- Mg3Ru2O7 (Cmc21): DFT-r2SCAN net magnetic moment per formula unit 0.00 μB
- MnCo$_2$Al$_4$ (I4/mmm): DFT-r2SCAN net magnetic moment per formula unit 1.30 μB
- Li$_4$GeO$_4$ (C2): r²SCAN+rVV10 net magnetic moment per formula unit 0.00 μB
- Ce2S2Te (I4/mmm): DFT-HSE06 (remark: another spin order may be lower) net magnetic moment per formula unit 2.0 μB
- CuGe$_{64}$ (R$\bar{3}$m): DFT-r2SCAN net magnetic moment per formula unit 0.00 μB
- r-BS (R-3m): r²SCAN+rVV10 net magnetic moment per formula unit 0.00 μB
- V$_{36}$CrRh$_{17}$C$_{18}$ (P$\bar{6}$m2): DFT-PBEsol net magnetic moment per formula unit 0.00 μB
- Sr$_3$PtN$_2$S$_2$ (Pm): DFT-r2SCAN net magnetic moment per formula unit 0.12 μB
- CsBiCuBr$_6$ (P1): r²SCAN+rVV10 net magnetic moment per formula unit 1.00 μB
- K$_2$LiP (P6$_3$/mmc): r²SCAN+rVV10 net magnetic moment per formula unit 0.00 μB
- In$_2$USnSe$_4$ (P2/m): r²SCAN+rVV10 net magnetic moment per formula unit 0.00 μB
- Ba$_3$CoN$_2$O (P4/mmm): HLE17 (remark: other calculations of this phase find no net moment) net magnetic moment per formula unit 3.00 μB
- Fe$_2$Cr$_3$Se$_8$ (R3m): LDA+U (remark: another spin order may be lower) net magnetic moment per formula unit 8.39 μB
- BaCo$_3$(P$_2$O$_7$)$_2$ (P2$_1$/c): r²SCAN+U net magnetic moment per formula unit 0.00 μB
- Ti$_2$TaRe$_3$ (P$\bar{3}$m1): DFT-r2SCAN net magnetic moment per formula unit 0.00 μB
- CoRuCu$_{10}$ (Cm): DFT-r2SCAN (remark: another spin order may be lower) net magnetic moment per formula unit 2.61 μB
- FeRu$_4$In$_5$ (P4/mmm): DFT (LDA) (remark: another spin order may be lower) net magnetic moment per formula unit 2.10 μB
- Na$_4$UO$_2$(CO$_3$)$_3$ (Cc): DFT-HSE06 net magnetic moment per formula unit 0.00 μB
- Sr$_2$Y$_2$CP$_2$ (P4/nmm): r²SCAN+rVV10 (remark: the magnetic order is undecided) net magnetic moment per formula unit 0.33 μB
- SnSe3 (Pnma): r²SCAN+rVV10 net magnetic moment per formula unit 0.00 μB
- cesium copper gold telluride CsCu₂AuTe₂ (C2/m): r²SCAN+rVV10 net magnetic moment per formula unit 0.00 μB
- Ca$_5$Sb$_2$Te$_2$ (Cmce): r²SCANh net magnetic moment per formula unit 0.00 μB
- EuSrO$_2$ (P4/mmm): DFT-r2SCAN (remark: another spin order may be lower) net magnetic moment per formula unit 7.00 μB
- Pb$_4$Hf$_9$N$_6$ (R$\bar{3}$m): DFT-r2SCAN net magnetic moment per formula unit 0.00 μB